As on the P site (As_P) in Ag3 Ge3 P6 Sn2 (I-43m) (in the growth that favours it most) was studied in r2SCAN with HSE06 band edges, where its ΔEf(q = 0) with the Fermi energy at the VBM equals -0.02 eV.
Within r2SCAN with HSE06 band edges, Tb on Ti's site in TiSiO4 (F-43m) (in the growth that favours it most) (remark: further charges may be stable) is found to have a ΔEf(q = 0) with the Fermi energy at the VBM of 2.50 eV and a ΔEf(q = -1) with the Fermi energy at the VBM of 4.63 eV.
Within r2SCAN+rVV10 with HSE06 band edges, interstitial Sr in rock-salt SrSe (Fm-3m) (in the growth that favours it most) (remark: further charges may be stable) is found to have a ΔEf(q = +2) with the Fermi energy at the VBM of -0.99 eV and a ΔEf(q = +1) with the Fermi energy at the VBM of 1.83 eV.
Within r2SCAN+rVV10 with HSE06 band edges, a Hg-on-Cd antisite (Hg_Cd) in Cd1 Hg2 Mg1 Te4 (I-42m) (in the growth that favours it most) is found to have a ΔEf(q = +2) with the Fermi energy at the VBM of 0.44 eV and a ΔEf(q = 0) with the Fermi energy at the VBM of 0.01 eV.
A Se vacancy (V_Se) in Se3 Si1 Y1 (P2_1/c) (site 4e at 0.28 0.69 0.93, in the growth that favours it most) was studied in r2SCAN with HSE06 band edges (remark: further charges may be stable), where its ΔEf(q = +2) with the Fermi energy at the VBM equals 0.20 eV, its ΔEf(q = +1) with the Fermi energy at the VBM equals 0.92 eV, its ΔEf(q = 0) with the Fermi energy at the VBM equals 1.61 eV, its ΔEf(q = -1) with the Fermi energy at the VBM equals 3.99 eV, its ΔEf(q = -2) with the Fermi energy at the VBM equals 6.09 eV and its ΔEf(q = -3) with the Fermi energy at the VBM equals 8.55 eV.
Zr on the Sc site (Zr_Sc) in Ag1 S2 Sc1 (P-3m1) (in the growth that favours it most) was studied in r2SCAN with HSE06 band edges (remark: further charges may be stable), where its ΔEf(q = +1) with the Fermi energy at the VBM equals -0.55 eV and its ΔEf(q = 0) with the Fermi energy at the VBM equals 1.37 eV.
N on Se's site in Sb8Se3S9 (P-1) (site 2i at 0.27 0.3 0.29, in the growth that favours it most) was studied in r2SCAN+rVV10 with HSE06 band edges (remark: further charges may be stable), where its ΔEf(q = +1) with the Fermi energy at the VBM equals 2.77 eV and its ΔEf(q = -1) with the Fermi energy at the VBM equals 3.07 eV.
Within r2SCAN with HSE06 band edges, Mg on the La site (Mg_La) in Co1 La3 O6 S3 W1 (P6_3/m) (in the growth that favours it most) (remark: further charges may be stable) is found to have a ΔEf(q = +1) with the Fermi energy at the VBM of 2.33 eV, a ΔEf(q = 0) with the Fermi energy at the VBM of 1.87 eV and a ΔEf(q = -1) with the Fermi energy at the VBM of 2.47 eV.
F on the O site (F_O) in scheelite-type RbIO4 (in equilibrium with the phases into which the crystal would decompose) was studied in r2SCAN with HSE06 band edges, where its ΔEf(q = +1) with the Fermi energy at the VBM equals -1.55 eV, its ΔEf(q = 0) with the Fermi energy at the VBM equals 0.98 eV and its ΔEf(q = -1) with the Fermi energy at the VBM equals 3.59 eV.
Within r2SCAN with HSE06 band edges, interstitial W in diamond cubic Si (Fd-3m) (in the growth that favours it most) is found to have a ΔEf(q = +1) with the Fermi energy at the VBM of 3.80 eV, a ΔEf(q = 0) with the Fermi energy at the VBM of 4.25 eV, a ΔEf(q = -1) with the Fermi energy at the VBM of 5.55 eV and a ΔEf(q = -2) with the Fermi energy at the VBM of 7.49 eV.
Within r2SCAN with HSE06 band edges, interstitial O (O_i) in scheelite-type LuVO4 (I4_1/a) (in the growth that favours it most) is found to have a ΔEf(q = +2) with the Fermi energy at the VBM of 1.34 eV, a ΔEf(q = +1) with the Fermi energy at the VBM of 1.95 eV, a ΔEf(q = 0) with the Fermi energy at the VBM of 3.11 eV, a ΔEf(q = -1) with the Fermi energy at the VBM of 6.06 eV and a ΔEf(q = -2) with the Fermi energy at the VBM of 8.65 eV.
Al on the Sn site (Al_Sn) in chalcopyrite MgSnP2 (in the growth that favours it most) was studied in r2SCAN with HSE06 band edges, where its ΔEf(q = +1) with the Fermi energy at the VBM equals 1.82 eV, its ΔEf(q = 0) with the Fermi energy at the VBM equals 1.54 eV and its ΔEf(q = -1) with the Fermi energy at the VBM equals 1.59 eV.